compound  space group  method  unit-cell volume [Å³]  number of formula units Z
tantalum oxide Ta2O5  Pmm2  DFT (LDA)  170.1  2